DFT results

1. Nb3Pd intermetallic in Cmmm: r2SCAN shear modulus of elasticity 60 GPa, modulus of elasticity 163 GPa
2. Zr3Ga intermetallic in Pm-3n: r2SCAN shear modulus of elasticity 54.1 GPa, modulus of elasticity 139 GPa, negative ratio of transverse to axial strain 0.28, density 6.85 g/cm³, bulk modulus −V(∂P/∂V) 105 GPa, A_U 0.11
3. ordered Mg0.75Hg0.25O in Pmn21: r2SCAN shear modulus of elasticity 37.9 GPa, modulus of elasticity 103 GPa, negative ratio of transverse to axial strain 0.35, density 5.36 g/cm³, bulk modulus −V(∂P/∂V) 117 GPa, A_U 0.04